First-principles data

HfLu₂O₅ (C2/c, monoclinic); HSE; mean distance d_avg of the 6 nearest atoms from the Hf site 2.099 Å